Calculated properties

formula & space group & case & experimental value & method & computed VBM–CBM gap [eV] \\
\hline
cubic Cs₂PbCl₆ & Fm3̄m & - & - & hybrid DFT (HSE06) & 2.4 \\
chalcopyrite MgGeP₂ & - & at 4.5 gigapascals & MgGeP2 (sphalerite, F-43m) at ambient pressure: band gap 2.0 eV & hybrid DFT (HSE06) & 1.9 \\
epsilon-Ag₃Sn & Pmmn & -1% (001) biaxial strain & unstrained Ag3Sn (Pmmn): band gap 0 eV (a metal, no gap) & hybrid DFT (HSE06) & 0.0 \\
monoclinic TiPd₄Sn & C2/m & - & - & hybrid DFT (HSE06) & 0.0 \\
YLuTa2O8 & C2 & - & - & DD-RSH-CAM & 7.1 \\
trigonal Nb₃MoAl₂C₂ & P3m1 & - & - & hybrid DFT (HSE06) & 0.0 \\
rhombohedral RhPt₃ & R3̄m & - & - & mBEEF & 0.0 \\
rhombohedral TlBiS₂ & R3m & - & TlBiS2 (R-3m): band gap 0.4 eV & hybrid DFT (HSE06) & 1.1 \\